Simulation summary

1. Cu-Pt-Ag compound CuPt<sub>4</sub>Ag<sub>3</sub> in P3m1: GGA-PBEsol computed bandgap 0.0 eV
2. barium aluminum nitride Ba<sub>3</sub>AlN<sub>3</sub> in P6<sub>3</sub>/m: HISS computed minimum vertical band gap 1.576 eV
3. Cr-Ni-Cu compound Cr<sub>2</sub>Ni<sub>9</sub>Cu in P4/mmm: r²SCAN magnetic moment 0.3 Bohr magnetons per atom
4. TiCu2Al in Fm-3m, Nb substituting for Ti, 1 in 8: r²SCAN energy of substitution 0.9 eV
5. half-Heusler LiZnP (110)/orthorhombic SiSe<sub>2</sub> (010) heterostructure: r2SCAN+rVV10 with HSE06 band edges valence band lineup (LiZnP measured from SiSe<sub>2</sub>) 1.85 eV, conduction band lineup (LiZnP measured from SiSe<sub>2</sub>) 1.05 eV
6. CdCoNiIn in F-43m: HSE (remark: not the ground state) magnetic moment 0.4 Bohr magnetons per atom
7. K2Pu3O8(TeO3)2 in P-1: r2SCAN+U magnitude of the Pu spin magnetic moment with spin-orbit coupling 1.55 Bohr magnetons, net spin moment μ<sub>S</sub> from a spin-orbit calculation 5.59 μB per formula unit
8. Y2Ni4ZnGe3 in P-4m2: r²SCAN bulk modulus 133 GPa